Task: estimate the DFT-r2SCAN result for SrHfNb2O8 in P-3m1.
Answer: lowest q = 0 optical phonon frequency ν_opt (minus sign if imaginary) -62.89 cm⁻¹, mean electronic dielectric constant ε_∞ 3.413, isotropically averaged refractive index n(λ → ∞) 1.848 and birefringence n_∥ − n_⊥ relative to the optic axis -0.038

Task: estimate the DFT (LDA) result for Mg4NiPdAl2 in P-6m2 (periodic 1/1 multilayer).
Answer: N(E) within ~0.4 eV of E_F 0.342 states/eV per atom